Calculated properties

HSE gives Sc4MoWN8 (F222) an average distance d_avg from Mo to the 4 nearest atoms of 1.835 Å.